## rock-salt ScAs (Fm-3m, #225)
r2SCAN results
CIE 1976 lightness: 71
redness (a*): 0.00
CIE 1976 b* coordinate: 1
chroma in the CIE L*a*b* colour space: 1

## Na2LiCrH6 (Fm-3m, #225)
HSE06 results
theoretical electronic band gap: 4.88 eV